compound; symmetry; system; method; remark; result
V6AuGe; Pm-3; -; r²SCAN; -; "log-log slope of magnetic moment versus volume 3.69; bulk modulus 147 GPa"
CuAuTe4; P2/c; -; HSE06; -; computed fundamental gap including spin–orbit effects 0.00 eV
Ta4RhPt3; C2/m; -; r²SCAN; -; "ħω_p (intraband, unscreened) 6.39 eV; lowest principal unscreened plasma frequency 6.10 eV; lowest volume plasmon energy E_p 14.24 eV; plasmonic figure of merit −ε′/ε″ at 633 nm 0.01; solar absorptance of an opaque sample 37 %; luminous transmittance T_lum for a 10 nm thin film 15 %"
BaSi6ON8; Imm2; K replacing Ba (KBa); r2SCAN with HSE06 band edges; further charges may be stable; photoluminescence linewidth at 300 K for recombination of a conduction-band electron with the defect in charge state 0 0.69 eV
BiCoSe; P2_13; As replacing Se (AsSe); r2SCAN with HSE06 band edges; -; "(0/-) thermodynamic transition level above the valence band edge 0.01 eV; (0/-) thermodynamic transition level below the conduction band edge 0.82 eV"
C2H6N10S2; P-1; -; HSE06+D3; -; computed lowest direct bandgap 3.473 eV
V2CrS6; C2/m; -; rVV10; -; net magnetic moment μ 0.21 Bohr magnetons per atom
Al4CO4; Cmc21; C vacancy; HSE06; further charges may be stable; "(2+/+) thermodynamic transition level above the valence band edge 2.37 eV; (2+/+) thermodynamic transition level below the conduction band edge 2.81 eV; (+/0) thermodynamic transition level above the valence band edge 3.08 eV; (+/0) thermodynamic transition level below the conduction band edge 2.11 eV; (0/-) thermodynamic transition level above the valence band edge 4.48 eV; (0/-) thermodynamic transition level below the conduction band edge 0.70 eV"
Ra2MgCl6; P21/c; -; r2SCAN+rVV10; -; "root-mean-square displacement of Ra along one axis at 0 K 0.041 Å; root-mean-square displacement of Mg along one axis at 0 K 0.058 Å; root-mean-square displacement of Cl along one axis at 0 K 0.061 Å"
Sc3Ni8Ag; R3m; -; r²SCAN; -; "average Bader charge of Sc 1.55 e; average Bader charge of Ni -0.54 e; average Bader charge of Ag -0.35 e"
Cu2CrSe4; Ama2; -; rev-vdW-DF2; -; "electronic DOS in a window of about ±0.4 eV centered on the Fermi energy 0.607 states/eV per atom; degree of spin polarisation around E_F 23.49 %; maximum local spin moment 1.365 μ_B; total-energy difference E − E(ordered I-42m) 140.1 meV/atom"
Ca2FeIr4Si3; P-4m2; -; r²SCAN; -; "N_3d(E_F) of Ca in states/(eV·Ca atom) 0.21; N_3d(E_F) of Fe in states/(eV·Fe atom) 0.53; N_5d(E_F) of Ir in states/(eV·Ir atom) 0.25; N_3p(E_F) of Si in states/(eV·Si atom) 0.23"
As2Se3(010) [P2_1/c] grown on Zn2SnO4(010) [Imma] [spinel (110)]; -; -; r2SCAN+rVV10 with HSE06 band edges; -; "VBO (As2Se3 relative to Zn2SnO4) 1.64 eV; CBO (As2Se3 relative to Zn2SnO4) 0.786 eV"
CuMgMn3O8; C2/m; -; r2SCAN+U; -; "average Bader charge of Cu 1.29 e; average Bader charge of Mg 1.77 e; average Bader charge of Mn 1.98 e; average Bader charge of O -1.12 e"
Cs2TlSb; Imm2; -; M06-SX; doubtful; "computed largest spacing between adjacent energy levels near the Fermi level 0.471 eV; computed energy gap between occupied and unoccupied states 0.471 eV"
MnTi2Te4; C2/m; -; r²SCAN; -; N(E_F) 0.24 per eV per atom
BaRh2Ge2; I4/mmm; -; r²SCAN; -; "vibrational free energy at 50 K 28 meV/atom; vibrational free energy at 100 K 24 meV/atom; vibrational free energy at 200 K 3 meV/atom; vibrational free energy at 298 K -29 meV/atom; vibrational free energy at 600 K -170 meV/atom; vibrational free energy at 1000 K -416 meV/atom"
Cs2Na2PuS4; C2/m; -; r2SCAN+rVV10; -; "average Bader charge of Cs 0.79 e; average Bader charge of Na 0.81 e; average Bader charge of Pu 1.98 e; average Bader charge of S -1.30 e"
La2YSbO7; Imma; -; r²SCAN; -; "optical permittivity ε_opt 4.06; lattice contribution to the static dielectric constant 16.1; refraction index 2.01; birefringence magnitude 0.021; below-gap reflectance 0.113; electronic polarizability 19.4 Å³ per formula unit"
CsPdPuCl6; P312; -; r2SCAN+U; -; "shortest Pd–Cl bond length 2.55 Å; shortest Pu–Cl bond length 2.73 Å; shortest Cs–Cl bond length 3.49 Å"
TaFeRhGa; F-43m; -; r²SCAN; -; N(E_F) 0.30 per eV per atom
Zr2Ti2CrN5; I4/mmm; -; MACE-MPA-0 (machine-learned potential); -; formation enthalpy -1.44 eV per atom
YHfGe; I4/mmm; -; r²SCAN; -; "real part of the relative permittivity at 633 nm 4.1; absorptive part ε_2 of the complex permittivity for 633 nm light 15"
ordered Ba0.8Sr0.2F2; I4/m; electron transport; HSE06 + spin-orbit coupling; -; "thermopower S with 1e+18 carriers/cm³ at 900 K -553 μV/K; thermopower S with 1e+19 carriers/cm³ at 900 K -356 μV/K; thermopower S with 1e+20 carriers/cm³ at 900 K -172 μV/K; thermopower S with 1e+21 carriers/cm³ at 900 K -62 μV/K"
BaOsH9; P6_3/mmc; -; r²SCAN; -; "real part of the relative permittivity at 633 nm 4.1; absorptive part ε_2 of the complex permittivity for 633 nm light 2.7"
HfSe1.875S1.125; P2_1/m; substitutionally disordered alloy; r2SCAN+rVV10; -; "mixing energy 9.3 meV/atom; mixing enthalpy interaction parameter 0.053 eV per shared site; calculated density 6.67 g/cm³; unit-cell volume increase over the Vegard value 0.8 %"
Pm-3m CoAl(110) on Fm-3m ThN(100); -; -; r2SCAN+rVV10; -; "work of separation (WoS) 2.51 J/m2; minimum atom–atom distance between film and substrate 2.73 Å; contact potential difference Φ(CoAl) − Φ(ThN) 2.76 eV"
BiSc2O5; C2/c; -; r2SCAN+rVV10; -; net magnetic moment μ 0.00 Bohr magnetons per atom
monoclinic CuNb2O6; P21/c; (001) surface, ending in O over 2 O; r²SCAN; -; "energy of the lowest unoccupied surface state below the CBM 0.21 eV; isotropic surface stress f (tensile positive) -0.1 N/m"
LiCo3Ni4Si14 (421); C2/m; no spin; r²SCAN; -; γ_surf 1.42 J/m2
BaHf(PO4)2; C2/m; -; r²SCAN; -; "shortest P–O bond length 1.51 Å; shortest Hf–O bond length 2.02 Å; shortest Ba–O bond length 2.83 Å"
NaN2HO6; C2/c; -; r²SCAN; -; "shortest H–O bond length 1.22 Å; shortest N–O bond length 1.23 Å; shortest Na–O bond length 2.45 Å"